Computed values

Within rVV10, an ultrathin sheet of HgNO3I (space group Pnma) (1 layer thick) is found to have a cleaving energy of 0.28 J/m2.
Holes in brannerite-type CdV2O6 (space group C2/m) was studied in r2SCAN+SOC, where its peak relaxation-time-normalized power factor at 300 K equals 16 ×10¹⁰ W/(m K² s), its peak relaxation-time-normalized power factor at 600 K equals 38 ×10¹⁰ W/(m K² s) and its peak relaxation-time-normalized power factor at 900 K equals 50 ×10¹⁰ W/(m K² s).
Within vdW-DF3-opt1, LaRh2Si2N (space group I4/mmm) is found to have a density of states within about 0.2 eV of the Fermi energy of 0.365 states/eV per atom.
Within LDA, Ti3Pd5 (space group P4/mmm) is found to have a density of states within about 0.2 eV of the Fermi energy of 0.716 states/eV per atom.
Within r²SCAN, LiSr2(CN2)I3 (space group Fd-3m) is found to have a m*_DOS (electrons) of 1.0 m_e, an effective density of states at the conduction band edge at 300 K of 2.6e+19 per cm³, an energy separation between the two lowest conduction bands of 0.00 eV, an effective hole mass of 3.8 m_e, a density of states effective mass of holes of 7.6 m_e and a valence band effective density of states N_v at 300 K of 5.3e+20 per cm³.
the HfZr2(10-10) surface (space group P6/mmm) (4.3 Å thin film) was studied in GGA-PBEsol, where its specific surface energy equals 2.09 J/m2.
ordered Mg0.5Zn0.5Au (space group P4/mmm) was studied in r²SCAN, where its volumetric mass density equals 12.19 g/cm3, its average nearest-neighbor distance equals 2.783 Å, its lattice parameter a equals 4.375 Å, its lattice parameter c equals 3.443 Å and its avg. NN distance at the Au site (12 neighbors) equals 2.887 Å.
Within r2SCAN+U+rVV10, Cs2CoAuI6 (space group Fmmm) is found to have a calculated band gap of 0.22 eV.
Within r²SCAN, a random alloy of Nb1.5Ti1.5Se4 (space group P63/m) is found to have a mixing enthalpy of 22.1 meV/atom, an Ω (regular solution model) of 0.206 eV per shared site, a net spin moment m_s of 0.04 Bohr magnetons per atom, a volumetric mass density of 5.70 g/cm3 and an excess volume relative to Vegard's law of 0.1 %.
Within r2SCAN+rVV10, BaMnZnP (space group P4/nmm) is found to have a L* value of 69, an a* value of 2, a colour coordinate b* of -2 and a metric chroma C*_ab of 2.
Ca3SnSe4 (space group P4/mmm) was studied in r2SCAN+rVV10, where its E above hull equals 22 meV/atom, its cohesive energy equals 4.47 eV/atom, its volumetric mass density equals 4.40 g/cm3 and its energy of formation including the spin-orbit interaction equals -1.846 eV/atom.
Tl2PdF3I (space group Amm2) was studied in HSE, where its calculated smallest direct gap equals 2.050 eV.
Within WC, ordered Zr1.5Ti0.5N (space group Amm2) is found to have a density of states within about 0.2 eV of the Fermi energy of 0.531 states/eV per atom.
SrCaGaGe (space group Amm2) was studied in r²SCAN, where its unscreened free-electron (Drude) plasma energy equals 2.38 eV, its lowest bare plasma energy over all polarisations equals 0.99 eV, its position of the lowest plasmon resonance equals 12.17 eV, its interband absorption onset energy equals 0.31 eV, its fraction of incident sunlight absorbed by an opaque specimen equals 56 % and its visible light transmission (VLT) through a 10 nm film equals 28 %.
Na4Au2BiP (space group Amm2) was studied in r2SCAN shifted to the HSE06 gap, where its calculated blueshift of the absorption onset from the bandgap equals 0.27 eV, its threshold energy for direct absorption of 10 per micrometer equals 1.20 eV, its optical absorption coefficient for vertical transitions at a wavelength of 589 nm equals 23 per μm and its ideal solar cell efficiency for a 0.5 μm thick absorber with direct absorption only equals 21.2 %.
Within r²SCAN, V5Se4S4 (space group C2/m) is found to have an incompressibility of 71 GPa.